Calculated properties

Y3ONTe2 [Pnma] (at 300 K) was studied in r2SCAN meta-GGA, where its frequency at 50% cumulative lattice thermal conductivity for 100 nm grains equals 61 1/cm and its frequency at 90% cumulative lattice thermal conductivity for 100 nm grains equals 180 1/cm. Within r2SCAN meta-GGA, YAl3C3 [P6_3/mmc] is found to have a B0 of 168 GPa. NbPt9In2 [P4/mmm] was studied in r2SCAN meta-GGA, where its density of states at the Fermi energy equals 0.38 per eV per atom. SrNi3Rh4O12 [Im-3] was studied in r2SCAN+U, where its μ0M equals 0.11 T and its spin polarisation at the Fermi level equals 100 %. CaBi2B4O10 [P-1] was studied in r2SCAN meta-GGA, where its E_above_hull equals 0.0 meV per atom, its cohesive energy (E_coh) equals 5.90 eV/atom, its mass density equals 5.45 g/cm³ and its E_form (SOC) equals -2.321 eV/atom. La4NiO8 [Cmmm] (+0.5% uniaxial strain along [001]) was studied in HSEsol, where its calculated lowest direct band-gap energy E_dir equals 2.065 eV. Within r2SCAN+rVV10, C28H28N2NiO2S4 [P-1] is found to have a hole mass 3° off the a-axis of 15 m_e. the monoclinic Ca3V2O8(11-2)/tetragonal HfSiO4(101) heterojunction was studied in r2SCAN+rVV10 with HSE06 band edges, where its hole barrier from Ca3V2O8 into HfSiO4 equals 0.455 eV and its electron barrier from HfSiO4 into Ca3V2O8 equals -1.83 eV. BiRhI6 [C2] (-0.75% uniaxial strain along [100]) was studied in rVV10, where its strain-induced change in total energy equals 0.150 meV per atom and its uniaxial tensile stress (negative in compression) equals -0.165 GPa. Within r2SCAN+rVV10, C16H10HgN4O2 [P-1] is found to have a hole mass 5° off the a-axis of 0.74 m_e, an effective mass of holes at 12° to the b-axis of 3.4 m_e and an effective mass of holes at 2° to the ab-plane normal of 42 m_e. CoNiB [Aem2] (+1.5% biaxial strain in the (100) plane, other dimensions held) was studied in DFT (PBEsol), where its average nearest-neighbour interatomic distance equals 2.116 Å, its shortest B–neighbor distance in the first coordination shell equals 2.103 Å and its d_max from B to its first coordination shell equals 2.151 Å. Within r2SCAN meta-GGA, Sr2Pd3CuSn4 [P-4m2] is found to have a modulus of the copper nuclear quadrupole coupling e²Qq/h of 3.10 MHz and a Cu NQR frequency ν_NQR (highest line) of 1.55 MHz. La2MgN [R3m] was studied in r2SCAN+rVV10, where its interband imaginary permittivity ε″ at 0.5 eV equals 76, its interband imaginary permittivity ε″ at 0.75 eV equals 49, its interband imaginary permittivity ε″ at 1 eV equals 31, its interband imaginary permittivity ε″ at 1.25 eV equals 30, its interband imaginary permittivity ε″ at 1.5 eV equals 21 and its interband imaginary permittivity ε″ at 2 eV equals 9.6. The (01-15) surface of Ga2Zr5N3 [R-3m] was studied in r2SCAN meta-GGA, where its specific surface energy equals 1.65 J m⁻². Ge6SiC [R3m] (-1% uniaxial strain along [0001]) was studied in DFT (PBEsol) (remark: without LO-TO splitting), where its maximum zone-center phonon frequency (no LO-TO splitting) equals 738 1/cm. Within r2SCAN meta-GGA, YIrZn [P-62m] is found to have a reflectance dip wavelength of 390 nm and a R at the reflectance dip of 53 %. Within r2SCAN+rVV10, I-42d AgInSe2(101) on R-3 ZnPdF6(01-12) is found to have a work of separation (WoS) of 0.73 J m⁻², a closest atomic contact across the interface of 2.05 Å and a dipole-induced potential shift at the interface of -2.16 eV. Within MS1, a (0001) film of Co (about 10 Å thick, with Ir for the outermost Co) is found to have a work function Φ of 5.27 eV. Within r2SCAN+rVV10, ordered SrMg0.5Zn0.5Bi2 [I-4m2] is found to have a ΔEf of -0.64 eV/atom. a-As21Ge41Se16Te22 was studied in r2SCAN+rVV10 (remark: a learned potential made the glass; this method failed its lab check; its conductivities tend to be low), where its thermal conductivity (Allen-Feldman, 600 K) equals 0.177 W/(m K). Within r2SCAN meta-GGA, Cr2GeC [R-3m] is found to have a ΔEf of -0.02 eV/atom. Ba2Zn3Si [Fmmm] was studied in r2SCAN meta-GGA, where its mass density equals 4.99 g/cm³, its E_hull (compound itself excluded from the hull) equals 43 meV per atom, its cohesive energy (E_coh) equals 2.51 eV/atom and its DOS at EF equals 0.40 per eV per atom. Within r2SCAN+rVV10, a TiSi2(111) (Fddd)/6H SiC(10-10) junction (remark: this method failed a lab check: work of separation) is found to have a work of separation (WoS) of 2.72 J m⁻². Within r2SCAN with HSE06 band edges, Na substituting for Sn in cassiterite (SnO2) (in the growth that favours it most) (remark: further charges may be stable) is found to have a formation energy in the 0 charge state with the Fermi level at the valence band maximum of 7.01 eV, a formation energy in the -1 charge state with the Fermi level at the valence band maximum of 8.00 eV, a formation energy in the -2 charge state with the Fermi level at the valence band maximum of 9.41 eV and a formation energy in the -3 charge state with the Fermi level at the valence band maximum of 11.51 eV. BaNd2S4 [Pnma] was studied in r2SCAN+rVV10, where its B0 equals 46 GPa. A Be vacancy in Zn3BeSe4 [I-42m] was studied in HSE06 hybrid DFT, where its (0/−) level relative to the valence band maximum equals 0.73 eV, its (0/−) level's depth below the conduction band minimum equals 2.25 eV, its (−/2−) level relative to the valence band maximum equals 0.95 eV and its (−/2−) level's depth below the conduction band minimum equals 2.03 eV. Within the study of doping limits (r2SCAN, against HSE06's band edges), CuGeAsS [R3m] is found to have an n-type doping limit below the CBM of -0.47 eV and a p-type pinning level E_pin − E_VBM of -0.78 eV. Within CHGNet 0.3.0 (machine-learned potential), CaCr2O5 [P2_1/m] (remark: not the ground state; doubtful: it relaxed to a cell whose proportions differ from the given one's by over 8%) is found to have a volume of 13.4 Å³/atom. Within r2SCAN meta-GGA, neutral He at an interstitial site in MnFe6Ga [P-6m2] (24-atom cell) is found to have a density of states within about 0.4 eV of the Fermi energy of 0.718 states/eV per atom, a spin polarisation near the Fermi level of -41.39 %, a total spin moment per cell of 54.07 μ_B and a highest spin moment of any atom of 3.437 μ_B. Within r2SCAN meta-GGA, LaCuAu3 [Cmcm] is found to have an interband imaginary permittivity ε″ at 3 eV of 11 and an interband imaginary permittivity ε″ at 5 eV of 6.9. Within r2SCAN meta-GGA, AlIrF6 [R-3] is found to have a ΔEf of -2.67 eV/atom. Within PET-OMAD-S (machine-learned potential), SrPdAs [P6_3/mmc] (on the lattice of SrPdP) is found to have a frequency of the lowest Γ-point optical mode (negative values denote imaginary frequencies) of 38.02 1/cm.